Simulation summary

| compound | space group | functional | magnetic moment per atom [μB/atom] |
|---|---|---|---|
| AgBr4Cl2Cs2Ge | I4/mmm | r2SCAN+rVV10 | 0.0 |
| Zn3Al2Se6 | R3 | r2SCAN | 0.0 |
| ullmannite-type PdSbSe | - | r2SCAN | 0.0 |
| AlCuN3P | C222_1 | r2SCANh | 0.0 |
| H4ScY | P4/mmm | PBE | 0.0 |
| CsPb4Pd3Tl | P6/mmm | r2SCAN | 0.0 |
| GaN | - | r2SCAN | 0.0 |
| AgAuP2Sr2 | Pmma | r2SCAN | 0.0 |